Calculated properties

Pb2NiOsO6 (space group P21/c)
functional: r²SCAN
unit-cell volume (20 atoms): 246.8 Å³

hexagonal titanium molybdenum nitride (TiMoN2) (space group P-6m2)
functional: optB88-vdW
unit-cell volume (4 atoms): 46.38 Å³

hexagonal GdZnGa intermetallic (space group P63/mmc)
functional: SevenNet-l3i5 (machine-learned potential)
unit-cell volume: 125.7 Å³
number of formula units Z: 2

Cu2ZnSnS4 (space group I-42m)
functional: r²SCAN
unit-cell volume: 317.0 Å³
number of formula units Z: 2
volume per atom: 19.81 Å³

Sc3GeSe2 (space group Immm)
functional: r²SCAN
unit-cell volume (12 atoms): 247.9 Å³
volume per atom: 20.66 Å³

hexagonal AcNiZn intermetallic (space group P-6m2)
functional: r²SCAN
unit-cell volume: 68.01 Å³
number of atoms in the cell: 3

orthorhombic Si2CN4 (space group Aea2)
functional: PBE
unit-cell volume: 379.1 Å³
number of atoms in the cell: 28

trigonal AgCuIn intermetallic (space group P3m1)
functional: MACE-MPA-0 (machine-learned potential)
unit-cell volume: 55.05 Å³
number of formula units Z: 1
volume per atom: 18.35 Å³

orthorhombic La2CuAl intermetallic (space group Imm2)
functional: r²SCAN
unit-cell volume: 197.6 Å³
number of formula units Z: 2

monoclinic ZrCu2TeS2 (space group C2/m)
functional: PBEsol
unit-cell volume (24 atoms): 472.2 Å³

cubic PbHfCaSrO6 (space group F-43m)
functional: r²SCAN
unit-cell volume (Z = 4): 570.6 Å³

cubic SiP2O7 (space group Pa-3)
functional: r2SCAN0
unit-cell volume: 443.2 Å³
number of atoms in the cell: 40
volume per atom: 11.08 Å³

Ti2CO2 (space group I4/mmm)
functional: r2SCAN+rVV10
unit-cell volume: 125.7 Å³
number of atoms in the cell: 10
volume per atom: 12.57 Å³

tetragonal Al2PAs (space group P-4m2)
functional: PBE
unit-cell volume: 88.85 Å³
number of formula units Z: 1

orthorhombic LaPd intermetallic (space group Cmcm)
functional: r²SCAN
unit-cell volume (Z = 4): 204.9 Å³
volume per atom: 25.61 Å³

BeMg3S4 (space group P-43m)
functional: r²SCAN
unit-cell volume: 163.2 Å³
number of formula units Z: 1

tetragonal lead zirconium titanium oxide (Pb2ZrTiO6) (space group P4mm)
functional: r²SCAN
unit-cell volume: 137.9 Å³
number of atoms in the cell: 10

trigonal Zr2PON (space group P-3m1)
functional: r2SCAN+rVV10
unit-cell volume: 145.0 Å³
number of formula units Z: 2

hexagonal tantalum tungsten nitride (Ta2WN3) (space group P-62c)
functional: r²SCAN
unit-cell volume (Z = 2): 134.4 Å³

orthorhombic La3SbO7 (space group Cmcm)
functional: r2SCANh
unit-cell volume: 657.4 Å³
number of atoms in the cell: 44
volume per atom: 14.94 Å³

Cr2SnGe (space group I4/mmm)
functional: r²SCAN
unit-cell volume: 285.4 Å³
number of formula units Z: 4

hexagonal chromium indium carbide (Cr2InC) (space group P63/mmc)
functional: r²SCAN
unit-cell volume: 108.4 Å³
number of formula units Z: 2

MgCd2Zn3Te6 (space group P3m1)
functional: HSE06
unit-cell volume: 382.4 Å³
number of formula units Z: 1

MgTi5Ga3 (space group P63/mcm)
functional: r²SCAN
unit-cell volume: 291.8 Å³
number of formula units Z: 2